DFT results

Formula & Symmetry & Case & Functional & Result \\
\hline
PtPd₄La₂Ge₃ & #115 & - & r²SCAN & Im ε_inter at ħω = 0.5 eV 73; Im ε_inter at ħω = 0.75 eV 47; Im ε_inter at ħω = 1 eV 29; Im ε_inter at ħω = 1.25 eV 21; Im ε_inter at ħω = 1.5 eV 16; Im ε_inter at ħω = 2 eV 14 \\
GaTlSiO₄ & #159 & - & r²SCAN & V/N 15.4 Å³/atom \\
Cu₂RbCs₂F₇ & #139 & - & HSE & maximum absolute site-projected moment within Cu spheres 0.83 μB \\
(111)-oriented Zn₆Ru surface & #225 & - & r²SCAN & E_surf 1.14 J/m^2 \\
Ba2YMoO6 & C2/m & - & r²SCAN+U & crystal density 6.20 g/cc \\
W₂NbTa & #47 & under biaxial strain of +3% in the (001) plane & GGA-PBEsol & V/N 16.9 Å³/atom \\
BiHgLiF₆ & #143 & - & HSE06+BSE & lowest direct exciton binding energy 1.261 eV; photon energy of the first optically allowed exciton resonance 4.437 eV; n(589 nm) with excitonic effects 1.943 \\
Ta3Zn2InC & Fd-3m & - & r²SCAN & K0 185 GPa \\